r2SCAN gives the (213̄1) surface of LaCu₃Se₃ [P3̄1m] a specific surface energy of 0.42 J/m^2.

r2SCAN gives the (102) surface of PrIr₂Si₂ [P4/nmm] a specific surface energy of 1.77 J/m^2.